MgSn5O6 in Cm, monoclinic was studied in r2SCAN, where its unit cell volume equals 417.7 Å³, its number of atoms in the cell equals 24 and its volume per atom equals 17.41 Å³.

Within r2SCAN, body-centered cubic Nb is found to have a unit cell volume (2 atoms) of 36.03 Å³.

Within optB88-vdW, MgCu2SiTe4 in I-42m is found to have a unit cell volume (16 atoms) of 459.6 Å³.

Mg2CdCuS4 in R3m, rhombohedral was studied in r2SCAN, where its unit cell volume (hexagonal axes) equals 420.9 Å³ and its number of formula units Z equals 3.

Within r2SCAN, PuNbO5 in C2/m, monoclinic is found to have a unit cell volume (28 atoms) of 445.5 Å³ and a volume per atom of 15.91 Å³.

Within HSEsol, RbLi3TiS4 in P-1, triclinic is found to have a unit cell volume of 772.9 Å³, a number of formula units Z of 4 and a volume per atom of 21.47 Å³.

BaCu2Si2N in Fmmm, orthorhombic was studied in HSE12, where its unit cell volume equals 400.9 Å³, its number of atoms in the cell equals 24 and its volume per atom equals 16.70 Å³.

Within r2SCAN, FeHf2ZrN5 in Cm, monoclinic is found to have a unit cell volume of 1494 Å³ and a number of atoms in the cell of 126.

Within PET-OMAD-S (machine-learned potential), InBiS2 in P21/m, monoclinic is found to have a unit cell volume (Z = 2) of 209.4 Å³.

CsBa2US5 in Immm, orthorhombic was studied in r²SCAN+rVV10, where its unit cell volume (18 atoms) equals 582.7 Å³ and its volume per atom equals 32.37 Å³.

Cs2KUTe4 in P2/m was studied in r²SCAN+rVV10, where its unit cell volume equals 343.6 Å³ and its number of atoms in the cell equals 8.

Within r2SCAN, VGa in Cmcm, orthorhombic is found to have a unit cell volume (8 atoms) of 111.3 Å³.

Within r2SCAN, Pb2TiHfO6 in P4/mmm, tetragonal (remark: doubtful) is found to have a unit cell volume of 131.4 Å³ and a number of formula units Z of 1.

LaYSb in I4/mmm, tetragonal was studied in r²SCAN+rVV10, where its unit cell volume (Z = 4) equals 351.4 Å³ and its volume per atom equals 29.28 Å³.

Within PBE, Na3Cl2I in P-3m1 is found to have a unit cell volume (6 atoms) of 160.1 Å³ and a volume per atom of 26.68 Å³.

Within r2SCAN, Hf2Pd9Te in P4/mmm, tetragonal is found to have a unit cell volume (Z = 1) of 194.3 Å³.